Computed values

tetragonal ordered Pd4Te0.5S0.5 (space group P-4), (001) plane strained biaxially by -2.4% by CHGNet 0.3.0 (machine-learned potential) -> lowest zone-center optical phonon frequency (negative if imaginary) 27.32 cm-1
cubic AgLaMgY (space group F-43m) by PET-MAD-S 1.6 (machine-learned potential) -> lowest zone-center optical phonon frequency (negative if imaginary) 62.82 cm-1
orthorhombic carbon dioxide (CO2) (space group Pnma) by PET-MAD-S 1.6+D3(BJ) (machine-learned potential) -> lowest zone-center optical phonon frequency (negative if imaginary) 50.04 cm-1
monoclinic Sn2Cu2Ba (space group C2/m) by PBEsol -> lowest zone-center optical phonon frequency (negative if imaginary) 84.12 cm-1
trigonal TiZrHfTe6 (space group P3m1) by rVV10 -> lowest zone-center optical phonon frequency (negative if imaginary) 20.10 cm-1
α-molybdenum(IV) telluride, strained +2.4% in shear between [11-20] and [0001] by r2SCAN+rVV10 -> lowest zone-center optical phonon frequency (negative if imaginary) 22.26 cm-1
cubic WBaO3 (space group Pm-3m) by HSEsol -> lowest zone-center optical phonon frequency (negative if imaginary) 131.2 cm-1
tetragonal ordered Cd0.25Hg0.25Zn0.5Se (space group P-42m), strained +1.5% in shear between [110] and [001] by PBEsol -> lowest zone-center optical phonon frequency (negative if imaginary) 30.56 cm-1
monoclinic ordered In0.25Al0.5Ga0.25As0.5Sb0.5 (space group Pm), (010) plane strained biaxially by +0.75% by PET-OMAD-S (machine-learned potential) -> lowest zone-center optical phonon frequency (negative if imaginary) 37.97 cm-1
monoclinic Al5Ag2 (space group C2/m) by HSE06 -> lowest zone-center optical phonon frequency (negative if imaginary) 62.16 cm-1
Al5Ni (space group P4/mmm) by PET-OMat-S (machine-learned potential) -> lowest zone-center optical phonon frequency (negative if imaginary) 51.82 cm-1
trigonal HgLiKF6 (space group P312) by r²SCAN -> lowest zone-center optical phonon frequency (negative if imaginary) -151.3 cm-1
AlVO4 (space group F-43m) by PBEsol -> lowest zone-center optical phonon frequency (negative if imaginary) 12.22 cm-1
rhombohedral ordered In0.8Ga0.2As0.6Sb0.4 (space group R3m) by PET-OMat-S (machine-learned potential) -> lowest zone-center optical phonon frequency (negative if imaginary) 25.61 cm-1
monoclinic scandium dioxide (ScO2) (space group C2/m), +3% axial strain in the [100] direction by PBEsol -> lowest zone-center optical phonon frequency (negative if imaginary) 198.6 cm-1
tetragonal PbZnCu2Se4 (space group I-4) by r²SCAN -> lowest zone-center optical phonon frequency (negative if imaginary) 58.23 cm-1
HfNbSi2C4 (space group P3m1) by r²SCAN -> lowest zone-center optical phonon frequency (negative if imaginary) 59.74 cm-1
tetragonal Ga2NP (space group P-4m2) by PBEsol -> lowest zone-center optical phonon frequency (negative if imaginary) 83.54 cm-1
tetragonal GaMnSi (space group I4/mmm), (001) plane strained biaxially by -2% by r²SCAN -> lowest zone-center optical phonon frequency (negative if imaginary) 94.46 cm-1
tetragonal InMgRh2 (space group P4/mmm) by HSE03 -> lowest zone-center optical phonon frequency (negative if imaginary) 137.3 cm-1
tetragonal Pt4Ti3 (space group I4/mmm), +0.8% axial strain in the [100] direction by r²SCAN -> lowest zone-center optical phonon frequency (negative if imaginary) 62.42 cm-1
cubic InZr6Si (space group Pm-3) by PBEsol -> lowest zone-center optical phonon frequency (negative if imaginary) 95.52 cm-1
LuAg5 (space group C2/m) by HSE06 -> lowest zone-center optical phonon frequency (negative if imaginary) 63.40 cm-1
Cs2Sb2STe2Se (space group P1) by r²SCAN -> lowest zone-center optical phonon frequency (negative if imaginary) 13.04 cm-1, mean high-frequency relative permittivity 5.594, mean long-wavelength refractive index 2.365